Calculated properties

[DFT (r2SCAN)] Zr9W4Ni (P6_3/mmc): states at Fermi level with spin-orbit coupling = 0.89 per eV per atom, cohesive energy with spin-orbit coupling = 6.18 eV/atom
[DFT (r2SCAN)] YIr2PdB (P4/mmm): states at Fermi level with spin-orbit coupling = 0.15 per eV per atom
[DFT (r2SCAN)] ordered BaAu3Ga0.5Al0.5 (C2/m): states at Fermi level with spin-orbit coupling = 0.34 per eV per atom
[DFT (r2SCAN)] Mg2TiIr5Si2 (P4/mbm): states at Fermi level with spin-orbit coupling = 0.25 per eV per atom, cohesive energy with spin-orbit coupling = 5.59 eV/atom
[DFT (r2SCAN)] ScHf5Zn6 (Immm): states at Fermi level with spin-orbit coupling = 0.54 per eV per atom, cohesive energy with spin-orbit coupling = 3.83 eV/atom
[DFT (r2SCAN)] HfV3C2As2 (P3m1): states at Fermi level with spin-orbit coupling = 0.31 per eV per atom
[DFT (r2SCAN)] Ti4TaPd3 (Pmmm): states at Fermi level with spin-orbit coupling = 0.92 per eV per atom
[DFT (r2SCAN)] Sc7Pt2Se2 (Imm2): states at Fermi level with spin-orbit coupling = 0.72 per eV per atom